Task: estimate the PET-OMat-S (machine-learned potential) result for Ta6NiPt3 (Amm2) (+1.5% biaxial strain in the (100) plane).
Answer: energy relative to the unstrained cell 8.566 meV/atom and mean in-plane stress, positive in tension 5.267 GPa

Task: estimate the DFT-PBEsol result for NaLa2TaO6 (P21/c, #14) (+1.5% [010]/[100] shear strain).
Answer: lowest optical phonon at the zone centre (negative if imaginary) 58.06 cm⁻¹

Q: What does DFT-r2SCAN give for beryllium selenate (I-4, #82)?
A: The shear modulus is 29 GPa and the Young's modulus is 68 GPa.

Task: estimate the r²SCAN shifted to the HSE06 gap result for Ca2Bi2O7 (Imma).
Answer: refractive index at long wavelengths 2.13, electronic permittivity 4.55, refractive index at 589 nm 2.33, birefringence at long wavelengths 0.013, birefringence at 589 nm 0.082 and onset of direct absorption at 1 per μm 2.15 eV

Q: What does optB88-vdW give for Mn4ZrFe5 (P4/mmm) (at 6 GPa)?
A: The magnetic moment is 1.15 μB per atom.

Q: What does r²SCAN+rVV10 with HSE06 band edges give for P63/mmc BN(0001) on F-43m SiC(110)?
A: The valence offset (film less substrate) is -0.37 eV and the conduction offset (film less substrate) is 2.93 eV.

Task: estimate the r²SCANh result for strontium aluminum niobate (Fm-3m, #225) (remark: without LO-TO splitting).
Answer: highest zone-center phonon 864 cm⁻¹

Q: What does HSE12s give for Nb2CoIr3 (C2/m)?
A: The theoretical band gap is 0.00 eV.

Task: estimate the DFT-HSE06 result for Na2ZnS2 (P21/c, #14).
Answer: theoretical least direct gap 3.47 eV and theoretical band gap with spin-orbit coupling 3.46 eV

Q: What does r²SCAN+rVV10 give for Ca2(O2)Br2 (C2/m, #12)?
A: The volume is 21.4 Å³ per atom.

Task: estimate the r²SCAN+U result for LiV2O3(PO4) (P21, #4).
Answer: volume 10.6 Å³ per atom

Q: What does DFT-r2SCAN give for Cs2HgSn (311) (Cmcm, #63) (remark: perhaps lowered by a distortion)?
A: The surface energy is 0.29 J/m².

Q: What does r²SCAN shifted to the HSE06 gap give for Sr2MnN3 (P-1, #2)?
A: The theoretical onset above band gap is 0.01 eV, the onset of direct absorption at 10 per μm is 2.11 eV, the direct absorption at 589 nm is 9.8 per μm and the efficiency of an ideal solar cell 0.5 μm thick by direct absorption is 28.0 %.

Task: estimate the r²SCAN+rVV10 result for hexagonal TaSi2(10-10)/tetragonal Bi2OS2(001).
Answer: shortest distance across 2.23 Å

Task: estimate the DFT-r2SCAN result for Y3CuN (Cmcm).
Answer: quadrupole coupling size (N) 0.420 MHz and highest NQR line (N) 0.366 MHz

Task: estimate the PET-OMAD-S (machine-learned potential) result for In2TeS (Pmn21, #31) (+2.4% strain along the [001] axis, no transverse cell relaxation).
Answer: energy relative to the unstrained cell 5.156 meV/atom and uniaxial stress, positive in tension 2.389 GPa

Q: What does r²SCAN+rVV10 give for C10H12MnN2O8S2 (P21/c, #14)?
A: The Curie Weiss temperature is 0.50 K.

Q: What does DFT-r2SCAN give for V2Cr2Al (R-3m, #166) (remark: The state that began with all its spins parallel has lost its moments, and lies 56 meV per spin above this order in r2SCAN, which is far less than parallel spins do in the model. So its spins don't follow the model, and none of these values can be relied on)?
A: The mean spins with what they induce (V) is 1.59 μB and the mean spins with what they induce (Cr) is 2.25 μB.

Q: What does DFT-r2SCAN give for Ag3Mg4F12 (Im-3)?
A: The vibrational free energy (50 K) is 48 meV/atom, the vibrational free energy (100 K) is 45 meV/atom, the vibrational free energy (200 K) is 32 meV/atom, the vibrational free energy (298 K) is 10 meV/atom, the vibrational free energy (600 K) is -98 meV/atom and the vibrational free energy (1000 K) is -298 meV/atom.

Q: What does r²SCAN+rVV10 give for IrBi2 (P21/c)?
A: The elastic constant (C11) is 181 GPa, the elastic constant (C12) is 70.1 GPa, the elastic constant (C13) is 67.4 GPa, the elastic constant (C22) is 229 GPa, the elastic constant (C23) is 59.9 GPa and the elastic constant (C33) is 181 GPa.

Q: What does r²SCAN+U+rVV10 give for InTiVI6 (C2, #5)?
A: The electron density of states mass is 4.7 m_e, the effective density of conduction states at 300 K is 2.5e+20 per cm³, the distance to the next conduction band of its spin is 0.02 eV, the distance to the conduction bottom of the other spin is 0.76 eV, the hole mass is 0.53 m_e and the hole density of states mass is 0.44 m_e.

Q: What does r²SCAN+rVV10 give for aluminum monotelluride (P-3m1, #164)?
A: The theoretical least direct gap with spin-orbit coupling is 1.88 eV.

Q: What does r²SCAN+rVV10 give for orthorhombic Nb2C(100)/β-TeO3(10-11)?
A: The shortest distance across is 2.00 Å and the interface dipole is -3.93 eV.

Q: What does r²SCAN+rVV10 give for CrPSe3S (C2/m, #12)?
A: The shear modulus is 18.0 GPa, the Young's modulus is 44.9 GPa, the Poisson ratio is 0.24, the density is 4.24 g/cm³, the hydrostatic bulk modulus is 22.7 GPa and the universal anisotropy index is 4.3.